Simulation summary

| crystal | space group | functional | remark | result |
|---|---|---|---|---|
| Na2TaNbO6 | Fm-3m | MACE-MPA-0 (machine-learned potential) | - | cell volume V 510.1 Å³; number of formula units Z 4 |
| Fe6Ge6Mn | P6/mmm, hexagonal | DFT (r2SCAN) | - | cell volume V (Z = 1) 176.7 Å³; volume per atom 13.59 Å³ |
| BaMg3Se4 | P-3m1, trigonal | DFT (r2SCAN) | - | cell volume V (Z = 2) 381.6 Å³ |
| Co2FeB2 | P4/mbm | OFR2 | doubtful | cell volume V (Z = 2) 83.01 Å³ |
| Nb3W | P4/mmm, tetragonal | SOGGA | - | cell volume V 67.23 Å³; number of atoms in the cell 4; volume per atom 16.81 Å³ |
| AsGd2O2 | P-1, triclinic | DFT (r2SCAN) | - | cell volume V (10 atoms) 197.4 Å³ |
| Cl8CuMn2Tl3 | P-3m1, trigonal | r2SCAN+U+rVV10 | - | cell volume V (14 atoms) 375.8 Å³ |
| Fe5Ni3Sm4 | P6_3/mmc, hexagonal | DFT-PBE | - | cell volume V (Z = 2) 394.8 Å³ |
| AlN | Fm-3m, cubic | SevenNet-l3i5 (machine-learned potential) | - | cell volume V (8 atoms) 67.10 Å³ |
| ThGeF8 | Cm | r2SCAN+rVV10 | - | cell volume V 594.0 Å³; number of atoms in the cell 40; volume per atom 14.85 Å³ |
| μ-Nb6Fe7 | R-3m | SevenNet-l3i5 (machine-learned potential) | - | cell volume V (hexagonal axes) 555.2 Å³; number of formula units Z 3 |
| N2VW | Imm2, orthorhombic | DFT (r2SCAN) | - | cell volume V 75.38 Å³; number of formula units Z 2; volume per atom 9.422 Å³ |
| GaSeTeTl | Amm2, orthorhombic | MACE-MPA-0 (machine-learned potential) | - | cell volume V 980.1 Å³; number of atoms in the cell 32 |
| Hg3Se5TeZn3 | P3m1, trigonal | hybrid DFT (HSE06) | - | cell volume V (Z = 1) 327.1 Å³ |
| MgTe | P4/nmm, tetragonal | MACE-MPA-0+D3(BJ) (machine-learned potential) | doubtful: it relaxed to a cell whose proportions differ from the given one's by over 8% | cell volume V 117.3 Å³; number of atoms in the cell 4; volume per atom 29.32 Å³ |
| Sb2ScY | P-3m1, trigonal | DFT (r2SCAN) | - | cell volume V (4 atoms) 113.3 Å³ |
| Hf6IrPbBi | P-6 | DFT (r2SCAN) | - | cell volume V 196.4 Å³; number of atoms in the cell 9; volume per atom 21.82 Å³ |
| alpha-Al2O3 | R-3c, rhombohedral | PBEsol+D3(BJ) | - | cell volume V (hexagonal axes, 30 atoms) 255.1 Å³ |
| I4Mg3SnTe2 | R-3m, rhombohedral | r2SCAN+rVV10 | - | cell volume V (hexagonal axes, 30 atoms) 975.3 Å³ |
| RuO2 | P42/mnm | MACE-MPA-0 (machine-learned potential) | - | cell volume V (Z = 2) 65.84 Å³ |
| SeZn | - | DFT-PBE | - | cell volume V 189.1 Å³; number of atoms in the cell 8 |
| Au4Br8CdHg | Amm2, orthorhombic | DFT (r2SCAN) | - | cell volume V 886.5 Å³; number of formula units Z 2; volume per atom 31.66 Å³ |
| Zn2Cd2SSe3 | P-421m | DFT (r2SCAN) | - | cell volume V 396.8 Å³; number of formula units Z 2 |
| GeP4SiZn2 | I-4, tetragonal | DFT (r2SCAN) | - | cell volume V 310.4 Å³; number of atoms in the cell 16 |